r2SCAN gives Sc7C2Cl10 [C2/m] a shear modulus μ of 25 GPa and a tensile modulus of 62 GPa.